When Al on Hf's site next to Si on Hf's site in monoclinic HfO2 (P21/c) is calculated with HSE06, the metastable transition level ε(2-/-) measured from the VBM is 5.43 eV and the metastable transition level ε(2-/-) measured down from the CBM is 0.26 eV. When Ga on Al's site next to Zn on Al's site in α-Al2O3 (R-3c) is calculated with r2SCAN (remark: some electrons of Ga_Al–Zn_Al(-3) may be the host's own), the metastable transition level ε(3-/2-) measured from the VBM is 6.79 eV. We ran HSE06 on a nitrogen–fluorine defect pair (N_O–F_O) in monoclinic zirconium dioxide (P2_1/c, #14) (remark: F_O–N_O(+5) may not be converged) and found that its metastable transition level ε(4+/5+) measured from the VBM is 1.47 eV and its metastable transition level ε(4+/5+) measured down from the CBM is 3.74 eV.